Compound	Symmetry	Case	Functional	Result
cubic perovskite BaMoO₃	No. 221	-	r²SCAN	bulk modulus 184 GPa
tetragonal Mg₂Pt₉In	No. 123	-	r²SCAN	cell volume per atom 15.5 Å3/atom
orthorhombic CsCuS₄	No. 19	Br replacing S (Br_S), on the 4a site, fractional coordinates 0.18, 0.9, 0.1	r²SCAN+rVV10 with HSE06 band edges	transition level ε(+/0) measured from the VBM 0.61 eV; transition level ε(+/0) measured down from the CBM 2.24 eV; transition level ε(0/-) measured from the VBM 1.35 eV; transition level ε(0/-) measured down from the CBM 1.50 eV
rhombohedral K₂Zr(BO₃)₂	No. 166	600 K	r²SCAN	median mean free path of heat-carrying phonons 3.9 nm; median group velocity of heat-carrying phonons 3.1 km/s; median lifetime of heat-carrying phonons 1.3 ps
orthorhombic Hf₄CuN₂	No. 63	-	r²SCAN	unscreened free-electron (Drude) plasma energy 3.41 eV; lowest principal unscreened plasma frequency 2.55 eV; first (lowest) plasmon energy 16.51 eV; solar absorptivity of the opaque material 49 %; daylight transmittance of a 10 nm film 30 %; bandwidth of hyperbolic dispersion 0.00 eV
cubic Tl₂HfCl₆	No. 225	-	r²SCAN+rVV10	heat of formation -1.84 eV/atom
Sc6BS5	C2/m	-	r²SCAN	calculated E_gap 0.00 eV
orthorhombic Ti₉Ta₄Al₁₁	No. 65	-	r²SCAN	net spin magnetic moment including spin–orbit interaction 2.05 μB per formula unit